Simulation summary

MS1 gives ScInN2 (Cm) (remark: doubtful) a directionally averaged hole effective mass (harmonic mean) of 0.619 mₑ.

r²SCAN gives Hf2WPd (P4/mmm) (+1.5% uniaxial strain along [110]) a lowest q = 0 optical phonon frequency ν_opt (minus sign if imaginary) of 87.68 cm-1.

GGA-PBEsol gives tetragonal Rh2CuSi (P4/mmm) a lowest q = 0 optical phonon frequency ν_opt (minus sign if imaginary) of 109.9 cm-1, a phonon contribution to the basal-plane electrical resistivity at 300 K of 7.126 μΩ cm, a phonon contribution to the c-axis resistivity at 300 K of 10.05 μΩ cm, a λ of 0.172 and an electronic mean free path ℓ at 300 K of 18.12 nm.

r²SCAN gives trigonal Ba3ScTi2O9 (P-3m1) a worst-axis ρ0λ of 80.1 ×10⁻¹⁶ Ω m² and a spin polarization of the current of -100 %.